{"formula": "double perovskite cesium sodium yttrium fluoride", "case": "gap: HSE06, wavelength: 193, thickness: 500", "xc": "r²SCAN+rVV10 with independent particles and HSE06's gap, where absorption reaches 1 per μm", "photon energy at which the absorption coefficient reaches 1 μm⁻¹ [eV]": 9.48}
{"formula": "Ba3SeO6", "sg": "R-3", "case": "gap: HSE06, wavelength: 198, thickness: 500", "xc": "r²SCAN with independent particles and HSE06's gap, where absorption reaches 1 per μm", "remark": "0.54 eV above the gap", "photon energy at which the absorption coefficient reaches 1 μm⁻¹ [eV]": 5.21}
{"formula": "InGaO3 II", "case": "gap: HSE06, wavelength: 589, thickness: 500", "xc": "r²SCAN with independent particles and HSE06's gap, where absorption reaches 1 per μm", "remark": "by direct transitions alone, 0.26 eV above the indirect gap", "photon energy at which the absorption coefficient reaches 1 μm⁻¹ [eV]": 3.54}